Calculated properties

In the lab, Dy2O3 (Ia-3) shows a band gap of 5.0 eV. DD-RSH-CAM predicts that Dy2O3 (space group Ia-3, cubic) (based on the r2SCAN crystal structure) (remark: 4f levels left out) has a calculated least direct gap of 6.92 eV.
HSE predicts that C22H14O3 (space group P-1, triclinic) has a calculated least direct gap of 3.77 eV and a calculated band gap with spin-orbit coupling of 3.74 eV.
HSE gives Ba4Sb6O19 (space group I23, cubic) a calculated least direct gap of 2.78 eV, a calculated band gap with spin-orbit coupling of 2.76 eV and a calculated least direct gap with spin-orbit coupling of 2.76 eV.
HSE predicts that Cs3O(NO2) (space group I4cm) has a calculated least direct gap of 1.27 eV, a calculated band gap with spin-orbit coupling of 1.24 eV and a calculated least direct gap with spin-orbit coupling of 1.26 eV.